Formula; Space group; Functional; Result
Rb2CuPu3O12; No. 2; r2SCAN meta-GGA; saturation magnetization 0.038 T
Ag6MoBr12; No. 148; r2SCAN+rVV10; "saturation magnetization 0.001 T; spin polarization at E_F 61 %"
Y2AgIn2; No. 127; r2SCAN meta-GGA; "saturation magnetization 0.016 T; spin polarization at E_F -8 %"
CsRbPuBr6; No. 163; r2SCAN+rVV10; saturation magnetization 0.12 T
Ba2Ru3O10; No. 12; r2SCAN meta-GGA; "saturation magnetization 0.005 T; spin polarization at E_F 4 %"
Ba6Sb2AsSe; No. 14; r2SCAN+rVV10; "saturation magnetization 0.027 T; spin polarization at E_F 94 %"
G-phase Sc6Ni16Ge7; -; r2SCAN meta-GGA; "saturation magnetization 0.028 T; spin polarization at E_F 1 %"
SrNiRuAs2; I-4m2; r2SCAN meta-GGA; "saturation magnetization 0.058 T; spin polarization at E_F 37 %"